Calculated properties

r2SCAN+rVV10 run on CuCrP2Se6 (copper chromium selenophosphate) in #5 finished: electron eff. mass (8° off the (100) normal) = 1.3 m0, electron effective mass along the b axis = 1.5 m0, electron effective mass along a direction 8° from [001] = 1.7 m0
r²SCAN run on BiCu2O4 in #88 finished: ab-plane effective electron mass = 1.9 m0, effective mass of electrons along the crystallographic c axis = 0.93 m0
r2SCAN+rVV10 run on CuAlI2Br2 in #5 finished: electron effective mass in a direction tilted 5 degrees from the perpendicular to the ab plane = 0.33 m0, electron effective mass along the b axis = 0.38 m0, electron m* at 5° relative to the a axis = 0.43 m0
r2SCAN+rVV10 run on Na3NdAc2Se6 in C2/m finished: electron effective mass along the b axis = 0.45 m0, electron effective mass in a direction tilted 6 degrees from the perpendicular to the ab plane = 0.54 m0, electron m* at 6° relative to the a axis = 0.66 m0
r²SCAN run on Na3OsO4(OH)2 in #11 finished: m_e* at 2° from [101] = 4.9 m0, electron effective mass along [10−1] = 30 m0, electron effective mass along the b axis = 46 m0
r2SCAN+U run on Ca2Mn(BO3)2 in #2 finished: electron effective mass in a direction tilted 19 degrees from the perpendicular to the ab plane = 0.62 m0, m_e* at 25° from [110] = 0.91 m0, conduction-band effective mass at 13° to the b direction = 1.2 m0
r2SCAN+rVV10 run on Ba5Se4S in #71 finished: electron effective mass along the b axis = 0.41 m0, m_e* along a = 0.43 m0, effective mass of electrons along the crystallographic c axis = 0.47 m0
r2SCAN+rVV10 run on C30H34O8 in C2 finished: electron effective mass along the b axis = 5.0 m0, m_e* along a = 7.1 m0
r2SCAN+U run on TlCrF3 in P4/mbm finished: ab-plane effective electron mass = 0.59 m0, effective mass of electrons along the crystallographic c axis = 0.51 m0
r2SCAN+rVV10 run on NaAuThSe3 in #63 finished: m_e* along a = 0.23 m0, electron effective mass along the b axis = 0.26 m0, effective mass of electrons along the crystallographic c axis = 0.34 m0
r2SCAN+rVV10 run on C12H20N14Ni in #2 finished: electron effective mass at 11° from the normal to the ac plane = 0.97 m0, electron m* at 13° relative to the a axis = 2.4 m0, m_e* at 23° from [101] = 4.6 m0
r²SCAN run on Na4LaCe3S8 in #166 finished: ab-plane effective electron mass = 10 m0, effective mass of electrons along the crystallographic c axis = 10 m0
r²SCAN run on BaNpTcO6 in #149 finished: ab-plane effective electron mass = 8.7 m0
r²SCAN run on Be2AmSi2O7 in Pmn21 finished: m_e* along a = 0.42 m0, electron effective mass along the b axis = 0.43 m0, effective mass of electrons along the crystallographic c axis = 0.44 m0
r2SCAN+U+rVV10 run on Tl2MnCl5 in #8 finished: electron effective mass along the b axis = 1.6 m0, effective mass of electrons along the crystallographic c axis = 2.1 m0
r²SCAN run on BaY2O4 (barium yttrium oxide) in #63 finished: m_e* along a = 0.40 m0, electron effective mass along the b axis = 0.67 m0, effective mass of electrons along the crystallographic c axis = 1.1 m0